Computed values

r2SCAN+rVV10 run on C4H10ClNO3 (No. 4) finished: field gradient Vzz (N) = 2.62 ×10²¹ V/m², field gradient's asymmetry (N) = 0.10, quadrupole coupling size (N) = 1.29 MHz, highest NQR line (N) = 1.00 MHz, field gradient Vzz (Cl) = 1.12 ×10²¹ V/m², field gradient's asymmetry (Cl) = 0.30
r2SCAN+rVV10 with HSE06 band edges run on skippenite (Bi2TeSe2) (R-3m), Se on Bi's site, in the growth that favours it most finished: formation energy with Fermi level at valence band top (charge +1) = 0.96 eV, formation energy with Fermi level at valence band top (charge 0) = 1.59 eV, formation energy with Fermi level at valence band top (charge -1) = 1.91 eV
r2SCAN+rVV10 with HSE06 band edges run on NaCl-type NdSb(100)/tetragonal TmOI(001) interface (remark: this method failed a lab check: a barrier's change between two metals on one substrate; 4f levels left out) finished: electron barrier = 1.18 eV, hole barrier = 2.83 eV
r2SCAN run on Zn2SeS (No. 115) finished: thermal expansion at 300 K (a) = 7.8 ppm/K, thermal expansion at 300 K (b) = 7.8 ppm/K, thermal expansion at 300 K (c) = 7.4 ppm/K
r2SCAN+rVV10 run on Mg3BiSb (No. 11) finished: mean electron effective mass = 0.32 electron masses
r2SCAN+rVV10 run on BaIn2P2 (No. 11), T = 300 K finished: median speed (heat carriers along the worst direction) = 1.0 km/s, median lifetime (heat carriers along the worst direction) = 20 ps
r2SCAN run on Sc3PdPt2Ga3 (No. 189) finished: volume = 17 Å³ per atom
r2SCAN+rVV10 run on Na4HgAs2 (No. 166) finished: vibrational free energy (50 K) = 23 meV/atom, vibrational free energy (100 K) = 17 meV/atom, vibrational free energy (200 K) = -9 meV/atom, vibrational free energy (298 K) = -46 meV/atom, vibrational free energy (600 K) = -202 meV/atom, vibrational free energy (1000 K) = -470 meV/atom
r2SCAN run on K2NiF4-type Ca2SiO4 finished: mean on site force constant (Ca) = 152 N/m, mean on site force constant (Si) = 439 N/m, mean on site force constant (O) = 237 N/m
r2SCAN run on Hf7RuO16 (P1), (111) surface finished: surface energy = 1.3 J/m²
r2SCAN+rVV10 run on CsYCuCl5 (No. 15) finished: distance to the next valence band = 0.00 eV
r2SCAN run on RbK2LaCl6 (R3) finished: lowest optical phonon at the zone centre (negative if imaginary) = 52.51 cm⁻¹, mean electronic relative permittivity = 2.323, long-wavelength refractive index (mean over directions) = 1.524, birefringence (extraordinary less ordinary index) = -0.006
r2SCAN+SOC run on Sb2Se3 (No. 11) (remark: The undoped crystal's own electrons and holes change the coefficient by 10 μV/K or more up to 10¹⁸ per cm³ at 600 K and up to 10¹⁹ at 900 K, and the second set's often at heavier doping and lower temperature too. Those values hang on the gap, and on giving electrons and holes the same relaxation time. r2SCAN usually makes a gap too narrow. HSE06 gives these bands a gap of 0.42 eV) finished: undoped conductivity over relaxation time (third, 300 K) = 0.0027 ×10¹⁸ per Ω m s, undoped conductivity over relaxation time (third, 600 K) = 0.087 ×10¹⁸ per Ω m s, undoped conductivity over relaxation time (third, 900 K) = 0.40 ×10¹⁸ per Ω m s
r2SCAN+rVV10 run on C18H18CuN8O16 (P-1) finished: nearest neighbours (C–H) = 1.08 Å, nearest neighbours (O–N) = 1.22 Å, nearest neighbours (C–O) = 1.26 Å, nearest neighbours (C–N) = 1.31 Å, nearest neighbours (C–C) = 1.37 Å, nearest neighbours (Cu–O) = 1.93 Å
r2SCAN run on CaCo2RhSi2 (No. 74) finished: colour CIELAB (L*) = 75, colour CIELAB (a*) = 0.00, colour CIELAB (b*) = 4, colour CIELAB (C*) = 4
r2SCAN+rVV10 run on Rb2K2CdAs2 (No. 166) finished: formation energy = -0.5 eV per atom